DFT results

low quartz (silica) / SevenNet-0 (machine-learned potential) / volume of the conventional unit cell 120.3 Å³ / number of formula units Z 3
Fe3Ni in Cmmm / DFT-r2SCAN / volume of the conventional unit cell (Z = 2) 91.88 Å³